Computed values

Crystal	Symmetry	System	Method	Remark	Result
Mo on BeTe(001)	-	-	r²SCAN	-	interface energy 1.80 J/m²
wurtzite aluminium nitride	-	N on the Al site	r²SCAN with HSE06 band edges	further charges may be stable	transition level above valence band (-1/-3) 3.78 eV; transition level below conduction band (-1/-3) 1.82 eV; transition level above valence band (-3/-4) 5.32 eV; transition level below conduction band (-3/-4) 0.28 eV
Cs2GeCl5I	I4mm	under biaxial strain of +1.5% in the (110) plane	PBEsol	-	lowest optical phonon at the zone centre (negative if imaginary) 28.79 cm⁻¹
Ga2NP	Cm	neutral Ga-on-P antisite (site 2 of 2), 32-atom cell	SCAN+rVV10	-	calculated gap between filled and empty levels 0.000 eV
Ir2B3	P63/mmc	-	r²SCAN+rVV10	-	volume 10.1 Å³/atom
TeO2(100) (P41212) covered by TiGa3(101) (I4/mmm)	-	-	r²SCAN+rVV10 with HSE06 band edges	this method failed a lab check: a barrier's change between two metals on one substrate	electron barrier 1.35 eV; hole barrier 2.77 eV
ordered Sr0.5Ca0.5PbBr4	P2/m	-	r²SCAN+rVV10	-	quadrupole coupling size (Ca) 0.516 MHz; highest NQR line (Ca) 0.101 MHz; field gradient Vzz (Pb) -3.83 ×10²¹ V/m²; field gradient's asymmetry (Pb) 0.59
MnFeBr4	C2/m	-	r²SCAN+U+rVV10	-	other spins edge below the valence band top 0.31 eV; other spins edge above the conduction band bottom 1.00 eV
Ag2Mn3Cl8	R-3m	-	r²SCAN+U	-	hole mass (in the ab plane) 4.4 m_e; hole mass (along c) 3.4 m_e
Sc-Mn-Pt compound ScMnPt6	P4/mmm	-	r²SCAN	-	electrons per atom (filled shells, Sc 3d) 1.9; band centre from the Fermi level (filled shells, Sc 3d) -3.12 eV; electrons per atom (filled shells, Mn 3d) 5.5; band centre from the Fermi level (filled shells, Mn 3d) -2.88 eV; electrons per atom (filled shells, Pt 5d) 9.0; band centre from the Fermi level (filled shells, Pt 5d) -3.42 eV
Ti-Cu-Al compound TiCu2Al	Fm-3m	Pt dopant on a Cu site, 1-in-16 replacement	r²SCAN	-	lattice constant a 6.001 Å; mean distance from the doped site to its 8 nearest neighbours 2.644 Å; change in volume per atom 0.890 %
Ba4YCu3O9 (barium yttrium copper oxide)	Pm-3n	-	r²SCAN	-	unscreened plasma energy of free electrons 2.78 eV; lowest plasmon 1.27 eV; width of clear window above plasmon 0.07 eV; sunlight absorbed by an opaque piece 75 %; daylight through a 10 nm film 90 %; mean interband ε2 from 800 to 2500 nm 0.62
La2AgSi3 (lanthanum silver silicide)	Fmmm	-	r²SCAN	-	states at the Fermi level per eV per atom of its element (La 5d) 0.53; states at the Fermi level per eV per atom of its element (La 4f) 0.045; states at the Fermi level per eV per atom of its element (Ag 4d) 0.042; states at the Fermi level per eV per atom of its element (Si 3p) 0.087
Sr-Au-Ga compound Sr2AuGa2	C2/m	-	r²SCAN	-	states at Fermi level with spin-orbit coupling 0.55 per eV per atom
ordered Na1.5Li0.5CeO3	C2/m	-	r²SCAN shifted to the HSE06 gap	-	refractive index at 589 nm (perpendicular to the ab plane) 1.84; refractive index at 589 nm (along b) 1.97; refractive index at 589 nm (along a) 1.98
Ag2Mo2O7	P-1	C on O's site, site 2i at 0.14 0.75 0.84, in equilibrium with the phases into which the crystal would decompose	r²SCAN with HSE06 band edges	-	formation energy with Fermi level at valence band top (charge +3) 3.33 eV; formation energy with Fermi level at valence band top (charge +2) 4.91 eV; formation energy with Fermi level at valence band top (charge +1) 6.36 eV; formation energy with Fermi level at valence band top (charge -1) 9.81 eV; formation energy with Fermi level at valence band top (charge -2) 11.99 eV
YNiGe	Imm2	-	r²SCAN	-	states at the Fermi level 0.42 per eV per atom
Sr5N2Se2	C2/m	at 8 GPa	LDA	-	hole mass (harmonic mean over directions) 0.866 m_e
chalcopyrite zinc tin diphosphide	-	conduction electrons	r²SCAN + SOC	-	Seebeck coefficient at 300 K (doping 1e+18 per cm³) -216 μV/K; Seebeck coefficient at 300 K (doping 1e+19 per cm³) -113 μV/K; Seebeck coefficient at 300 K (doping 1e+20 per cm³) -106 μV/K; Seebeck coefficient at 300 K (doping 1e+21 per cm³) -54 μV/K
SrMg4Ge2 (strontium magnesium germanide)	P42/mnm	-	r²SCAN	-	field gradient Vzz (Sr) 0.41 ×10²¹ V/m²; field gradient's asymmetry (Sr) 0.19; quadrupole coupling size (Sr) 3.04 MHz; highest NQR line (Sr) 0.506 MHz; field gradient Vzz (Mg) 0.71 ×10²¹ V/m²; field gradient's asymmetry (Mg) 0.70
Ba2S3	Cm	-	r²SCAN+rVV10 shifted to the HSE06 gap	-	onset of direct absorption at 1 per μm 3.09 eV; calculated onset above band gap 0.18 eV; onset of direct absorption at 10 per μm 3.35 eV; direct absorption at 589 nm 0.00 per μm; efficiency of an ideal solar cell 0.5 μm thick by direct absorption 3.7 %
RbMn(SO4)2	C2/m	-	HSE06	-	sizes of the largest moments within atomic spheres (Mn) 3.42 μB
C26H8F2N4S4	P-1	-	r²SCAN+rVV10	-	elastic constant (C45) -3.7 GPa; elastic constant (C46) 3.0 GPa; elastic constant (C56) -2.4 GPa
ScInS3 (scandium indium sulfide)	P21/m	-	r²SCAN+rVV10	-	layer electron affinity 4.61 eV; layer thickness between outermost nuclei 7.26 Å; layer spacing in the crystal 9.79 Å; shortest contact between layers 3.23 Å